Calculated properties

Q: What does r2SCAN+rVV10 give for Ca2ZnSb in Amm2, orthorhombic?
A: The states at Fermi level with spin-orbit coupling is 0.24 per eV per atom.

Q: What does r²SCAN give for Ni2PdSn4 in R-3m, rhombohedral?
A: The states at Fermi level with spin-orbit coupling is 0.32 per eV per atom.

Task: estimate the r²SCAN result for ThTiSi3 in P6_3/mmc, hexagonal.
Answer: states at Fermi level with spin-orbit coupling 0.52 per eV per atom

Q: What does r²SCAN give for Sr2PdPt2 in Immm, orthorhombic?
A: The states at Fermi level with spin-orbit coupling is 0.39 per eV per atom.

Q: What does r²SCAN give for Ti2CoPt2CuAl2 in P-4m2, tetragonal?
A: The states at Fermi level with spin-orbit coupling is 0.22 per eV per atom and the cohesive energy with spin-orbit coupling is 5.23 eV/atom.

Q: What does r²SCAN give for Hf5TaSi4 in P4/m, tetragonal?
A: The states at Fermi level with spin-orbit coupling is 0.52 per eV per atom and the cohesive energy with spin-orbit coupling is 6.46 eV/atom.

Q: What does r2SCAN+rVV10 give for Nb2CTeS in P3m1?
A: The states at Fermi level with spin-orbit coupling is 0.20 per eV per atom.

Q: What does r2SCAN+rVV10 give for GeAsTe3 in P2_1/m, monoclinic?
A: The states at Fermi level with spin-orbit coupling is 0.37 per eV per atom.